DFT results

Task: estimate the r²SCAN+U result for Gd2Cu(SO4)2(TeO3)2 (P-1).
Answer: energy above hull 0.0 meV/atom, density 5.34 g/cm³ and formation energy with spin-orbit coupling -2.056 eV/atom

Task: estimate the r²SCAN+U result for tetragonal Gd2Ni2O5 (P4/mmm).
Answer: energy above hull 276 meV/atom and density 8.18 g/cm³

Q: What does r²SCAN+U give for orthorhombic Fr3CoF7 (Pbam)?
A: The energy above hull is 0.0 meV/atom, the density is 6.29 g/cm³ and the formation energy with spin-orbit coupling is -2.534 eV/atom.

Task: estimate the r2SCAN meta-GGA result for Ag5In2F12 (C2/m).
Answer: energy above hull 57 meV/atom, cohesive energy 3.41 eV/atom and density 6.27 g/cm³

Task: estimate the r²SCAN+U result for Li3Fe2HP4O14 (P-1).
Answer: energy above hull 37 meV/atom and density 2.93 g/cm³

Q: What does r2SCAN meta-GGA give for tetragonal Na2CaHfH8 (I-4)?
A: The energy above hull is 69 meV/atom, the cohesive energy is 2.87 eV/atom, the density is 3.20 g/cm³ and the formation energy with spin-orbit coupling is -0.426 eV/atom.

Q: What does r2SCAN meta-GGA give for cubic FrCaBO3 (P213)?
A: The energy above hull is 0.0 meV/atom, the density is 4.82 g/cm³ and the formation energy with spin-orbit coupling is -2.749 eV/atom.

Task: estimate the r2SCAN meta-GGA result for triclinic NaLuP2S6 (P-1).
Answer: energy above hull 0.0 meV/atom, cohesive energy 4.04 eV/atom and density 3.37 g/cm³